Calculated properties

When monoclinic MgWO4 (010) with a hexagonal Hf (10-10) overlayer is calculated with r2SCAN+rVV10, the shortest distance across the interface is 2.07 angstrom and the interface dipole potential step ΔV is 0.32 eV. We ran r2SCAN on Mn5PdPt4(312) (No. 83) and found that its work function is 4.33 eV. When hole carriers in KPrTe2 (No. 166) is calculated with HSE06, the peak thermoelectric power factor per relaxation time at 300 K is 8.3 ×10¹⁰ W/(m K² s), the peak thermoelectric power factor per relaxation time at 600 K is 21 ×10¹⁰ W/(m K² s) and the peak thermoelectric power factor per relaxation time at 900 K is 37 ×10¹⁰ W/(m K² s). We ran r2SCAN+U on NaIn2VF6 (No. 166) and found that its electron effective mass is 16.00 mₑ. When Sr2Au (Pnnm) is calculated with MS-PBEl, the electronic density of states near the Fermi level (within about 0.2 eV) is 0.604 states/eV per atom. When LiCeGe2 (No. 62) is calculated with r2SCAN, the average net Bader charge per Li atom is 0.85 e, the average net Bader charge per Ce atom is 1.42 e and the average net Bader charge per Ge atom is -1.13 e. When alpha′-NaV2O5 is calculated with r2SCAN+DMFT at 600 K, the percentage of magnetic-ion-derived states at the poorer edge of the DMFT gap Eg, reported as 0 if Eg is zero or set by a wide band is 0.00 %. We ran GFN1-xTB (tight binding) on Si3Ge4 (No. 12) (at 2 GPa) and found that its calculated Eg is 0.32 eV. We ran r2SCAN on Cu2Au6Al (No. 69) and found that its volume is 15.8 Å³ per atom. When NiRh2Sn4 (No. 12) is calculated with r2SCAN, the Bader volume averaged over Ni sites is 14.7 Å3, the Bader volume averaged over Rh sites is 19.3 Å3 and the Bader volume averaged over Sn sites is 20.6 Å3. We ran PBEsol on HgZn3Se4 (No. 156) and found that its volume is 23.9 Å³ per atom. We ran r2SCAN+U shifted to the HSE06 gap on ZnV3O(PO4)3 (P21/m) and found that its refractive index extrapolated to infinite wavelength is 1.80, its electronic dielectric constant is 3.24, its 589 nm refractive index is 1.83, its zero-frequency electronic birefringence Δn(0) is 0.064, its double refraction for 589 nm light is 0.074 and its photon energy at which the direct absorption coefficient reaches 1 μm⁻¹ is 3.42 eV.